First-principles data

DFT (r2SCAN) gives RuCuP (Pmn21) a mean atoms-in-molecules (AIM) basin volume for Ru of 15.0 Å³, a mean atoms-in-molecules (AIM) basin volume for Cu of 12.8 Å³ and a mean atoms-in-molecules (AIM) basin volume for P of 14.1 Å³.
r2SCAN+rVV10 predicts that amorphous As47Te53 (at.%) (remark: a learned potential made the glass) has a mass density (ρ) of 5.35 g/cc.
r2SCAN+rVV10 with HSE06 band edges predicts that P-62m Pd2Si(10-10) on P4mm BaTiO3(110) (remark: this method failed a lab check: a barrier's change between two metals on one substrate) has a φBn of 0.04 eV and a φBp of 3.24 eV.
DFT (PBEsol) gives ZrSrBaS4 (P21/m, No. 11) an average volume per atom of 28.0 Å³ per atom.
DFT (r2SCAN) predicts that SrRuN3 (P2/m) has an absolute value of the nuclear quadrupole coupling constant of ruthenium of 116 MHz and a highest pure quadrupole resonance frequency of ruthenium of 32.5 MHz.
r2SCAN, with independent particles predicts that Zr6ReOs2 (I4/mmm) (gap: HSE06, wavelength: 365, period: 100, width: 30, height: 150) has a film refractive index at 365 nm of 3.14 and a k_film(365 nm) of 3.37.
r2SCAN+rVV10 predicts that NaCl-type PrP has an average partial charge on praseodymium by Bader partitioning of 1.72 e and an average partial charge on phosphorus by Bader partitioning of -1.72 e.
r2SCAN with HSE06 band edges gives substitutional Al on the Zn site in TaZnO3F (P-1, No. 2) (in the growth that favours it most) (remark: further charges may be stable) a formation energy in the +1 charge state with the Fermi level at the valence band maximum of -2.86 eV and a formation energy in the 0 charge state with the Fermi level at the valence band maximum of 1.97 eV.
DFT (r2SCAN) predicts that tau-Co21V2B6 has a site magnetic moment (max.) of 2.10 Bohr magnetons, a magnetic polarization J of 1.04 T and a Fermi-level spin polarization magnitude of 33 %.
DFT (r2SCAN) gives Al8C3N4 (R-3m, No. 166) (at 300 K) (remark: metallic, and in good metals electrons carry most of the heat; the lattice part leaves out scattering by electrons, so may be too high) a lattice thermal conductivity along the a axis within a single 100 nm grain of 35 W/(m·K), a b-axis κph within one 100 nm crystallite of 35 W/(m·K) and an intragrain lattice thermal conductivity along c for a grain size of 100 nm of 15 W/(m·K).
DFT (r2SCAN) predicts that AgSr (Cmcm, No. 63) has a reflectivity (450 nm) of 61 %, a reflectivity (550 nm) of 59 %, a reflectivity (633 nm) of 65 % and a reflectivity (650 nm) of 65 %.
r2SCAN+rVV10 gives AcAs (Fm-3m, No. 225) a surface energy γ of the (111) face with its energetically favored termination of 1.53 J/m2.
DFT (r2SCAN) predicts that RhCo2Zr5 (I4/mcm, No. 140) has a Zr 4d PDOS per atom integrated over occupied states of 3.1, an EF-referenced center of mass of the occupied Zr 4d partial DOS of -2.03 eV, a Co 3d PDOS per atom integrated over occupied states of 7.9, an EF-referenced center of mass of the occupied Co 3d partial DOS of -1.94 eV, a Rh 4d PDOS per atom integrated over occupied states of 8.3 and an EF-referenced center of mass of the occupied Rh 4d partial DOS of -3.11 eV.
DFT (r2SCAN) gives CdAg8 (I4/mmm, No. 139) a density of states N(E) averaged over approximately EF ± 0.2 eV of 0.273 states/eV per atom.
DFT (r2SCAN) gives NiCu2S4 (Imma, No. 74) a real dielectric function ε1(633 nm) of -3.2 and an imaginary part of the dielectric constant at a wavelength of 633 nm of 14.
DFT (r2SCAN) predicts that Cu2Pd2P (Ccc2, No. 37) has a formation enthalpy of -0.30 eV atom⁻¹.
hybrid DFT (HSE06) predicts that CsScS2 (P63/mmc) (at 2 GPa) has an average volume per atom of 24.8 Å³ per atom.
DFT (r2SCAN) gives the (001) surface of NaInSnO4 (P4122) a surface IP of 5.86 eV.
r2SCAN+rVV10 with HSE06 band edges predicts that a H-site vacancy in TlLiHPO3 (C2, No. 5) (in equilibrium with the phases into which the crystal would decompose) has a formation energy in the +1 charge state with the Fermi level at the valence band maximum of -1.47 eV, a formation energy in the 0 charge state with the Fermi level at the valence band maximum of 1.65 eV, a formation energy in the -1 charge state with the Fermi level at the valence band maximum of 4.55 eV, a formation energy in the -2 charge state with the Fermi level at the valence band maximum of 9.36 eV and a formation energy in the -3 charge state with the Fermi level at the valence band maximum of 14.29 eV.
DFT (r2SCAN) gives O at an interstitial site in Ti2Ge (I4/mmm, No. 139) an O binding energy (one added atom) of 4.80 eV, a ΔV_rel(O_i) of 4.3 Å³ and a change in the cell's net magnetic moment due to a single oxygen interstitial of 3.37 Bohr magnetons.
DFT (r2SCAN) gives Nb3TaCa3N8 (R-3m, No. 166) a bandwidth of hyperbolic dispersion of 0.03 eV and a mean ε2 over 800–2500 nm (interband only, no Drude term) of 2.8.
DFT (r2SCAN) gives GaHf3C (Cmcm, No. 63) an elastic stiffness C11 of 306 GPa, an elastic stiffness C12 of 103 GPa, an elastic stiffness C13 of 86.7 GPa, an elastic stiffness C22 of 234 GPa, an elastic stiffness C23 of 88.9 GPa and an elastic stiffness C33 of 323 GPa.
HSE06 with spin–orbit coupling predicts that Pt2NiSe6 (C2/m, No. 12) has a smallest eigenvalue of the σ/τ tensor at zero doping and 300 K of 0.31 ×10¹⁸ per Ω m s, a smallest eigenvalue of the σ/τ tensor at zero doping and 600 K of 2.7 ×10¹⁸ per Ω m s and a smallest eigenvalue of the σ/τ tensor at zero doping and 900 K of 6.4 ×10¹⁸ per Ω m s.
DFT (r2SCAN) predicts that CoCr2P3 (Pm, No. 6) has a Fermi-level density of states of 0.44 per eV per atom.